Formula  Space group  Functional  Result
Cd2ZnWO6  P21/c  GGA-PBEsol  cell volume (20 atoms) 229.5 Å³; volume per atom 11.47 Å³
hafnium titanium nitride (HfTiN2)  P-6m2  GGA-PBE  cell volume 42.85 Å³; number of formula units Z 1; volume per atom 10.71 Å³
ScPd4Zn5  P4/mmm  r²SCAN  cell volume 147.6 Å³; number of atoms in the cell 10
Ti-Tc-Al compound TiTc2Al  Fm-3m  r²SCAN  cell volume 229.6 Å³; number of formula units Z 4
BiSbTe3  R3m  r²SCAN+rVV10  cell volume (hexagonal axes, Z = 3) 510.5 Å³
Sr2PBr  I41/amd  MS-B86bl  cell volume (Z = 4) 528.2 Å³; volume per atom 33.01 Å³
molybdenum zirconium nitride (MoZr2N)  C2/m  r²SCAN+D3(BJ)-ATM  cell volume (Z = 2) 132.8 Å³
LiAlO2 (lithium metaaluminate)  I41/amd  r²SCAN  cell volume 123.6 Å³; number of formula units Z 4
Ti3Zn2Al  P4/mmm  r²SCAN  cell volume 92.66 Å³; number of atoms in the cell 6; volume per atom 15.44 Å³
AlLi2BSe4  I-4  GGA-PBEsol  cell volume 323.7 Å³; number of formula units Z 2
Si2Se  P21212  r²SCAN+rVV10  cell volume 132.3 Å³; number of formula units Z 2; volume per atom 22.05 Å³
ZrHfS2Se2  P1  LDA  cell volume 133.2 Å³; number of formula units Z 1
KTi8Al2Bi2N3  P4/mmm  r²SCAN  cell volume (16 atoms) 287.2 Å³; volume per atom 17.95 Å³
Ta4Nb4SiGe3  Amm2  MACE-MPA-0 (machine-learned potential)  cell volume 413.7 Å³; number of formula units Z 2; volume per atom 17.24 Å³
Ni-Cu-Ga compound Ni2CuGa4  I4/mmm  SevenNet-l3i5 (machine-learned potential)  cell volume (Z = 2) 196.7 Å³
NaLiZnS2  P3m1  SCAN+rVV10  cell volume 88.56 Å³; number of formula units Z 1